dielectric-dependent PBE0 run on a-Ga₀.₆Sr₀.₄O₁.₃/GaN interface (remark: a learned potential made the glass) finished: computed electronic band gap of the insulating layer = 5.011 eV
dielectric-dependent PBE0 run on amorphous MgO on InGaAs2 (remark: a learned potential made the glass; this method failed its lab check) finished: computed electronic band gap of the insulating layer = 5.660 eV